Zr4C2P (space group Cmcm)
functional: DFT (r2SCAN)
real part of the dielectric function at 633 nm: 2.7
imaginary permittivity ε″ at 633 nm: 13

NbIr2Zn intermetallic (space group I4/mmm, no. 139)
functional: DFT (r2SCAN)
interband part of Im ε(ω) at a photon energy of 0.5 eV: 12
interband part of Im ε(ω) at a photon energy of 0.75 eV: 9.3
interband part of Im ε(ω) at a photon energy of 1 eV: 12
interband part of Im ε(ω) at a photon energy of 1.25 eV: 12
interband part of Im ε(ω) at a photon energy of 1.5 eV: 18
interband part of Im ε(ω) at a photon energy of 2 eV: 26

barium lanthanum protactinium arsenide Ba2LaPaAs4 (space group P2/m, no. 10)
functional: r²SCAN+rVV10
avg. Bader charge (Ba): 1.32 e
avg. Bader charge (La): 1.67 e
avg. Bader charge (Pa): 1.92 e
avg. Bader charge (As): -1.56 e

Se(10-10) [P3121] on top of Xe(111) [Fm-3m]
functional: r²SCAN+rVV10
interface separation energy: 0.14 J/m²
shortest distance across the interface: 3.88 Å
interface dipole potential step ΔV: 0.08 eV

rubidium cerium cadmium sulfide Rb3Ce2CdS6 (space group C2/m, no. 12)
functional: r²SCAN+rVV10
Fermi-level density of states: 0.89 per eV per atom

2H-barium nickelate (space group P63/mmc, no. 194), F on the O site (FO), in the growth regime where the defect forms most readily
functional: r²SCAN with HSE06 band edges
remark: further charges may be stable
formation energy with the Fermi level at midgap: 0.77 eV

ScRuIn intermetallic (space group I4mm, no. 107), (110) slab, film thickness 7.1 Å
functional: vdW-DF3-opt1
theoretical electronic band gap: 0.00 eV

CuInSe2(110) [I-42d]/CuInS2(110) [I-42d] stack
functional: r²SCAN+rVV10
barrier height for holes going from the film to the substrate: 0.20 eV
measured: the interface of CuInS2 with CuInSe2 (chalcopyrite): valence band offset = 0.87 eV (in size, XPS)

hexagonal gallium(III) nitride, vacancy–F complex (v_Ga–F_i)
functional: hybrid DFT (HSE06)
remark: v_Ga–F_i(-4) may not be converged; v_Ga–F_i can rearrange into a lower defect
metastable transition level ε(-3/-4) measured from the VBM: 2.96 eV
metastable transition level ε(-3/-4) measured down from the CBM: 0.24 eV

W2Ru5Ir (space group I4/mmm)
functional: DFT (r2SCAN)
formation energy: -0.10 eV per atom

ZrTaCr4 intermetallic (space group F-43m, no. 216)
functional: DFT (r2SCAN)
real part of the dielectric function at 633 nm: 3.7
imaginary permittivity ε″ at 633 nm: 48

magnesium beryllium tin phosphide MgBeSn2P4 (space group I-4, no. 82), holes
functional: r²SCAN + spin-orbit coupling
Seebeck coefficient at 300 K and a carrier concentration of 1e+18 cm⁻³: 512 uV/K
Seebeck coefficient at 300 K and a carrier concentration of 1e+19 cm⁻³: 320 uV/K
Seebeck coefficient at 300 K and a carrier concentration of 1e+20 cm⁻³: 156 uV/K
Seebeck coefficient at 300 K and a carrier concentration of 1e+21 cm⁻³: 54 uV/K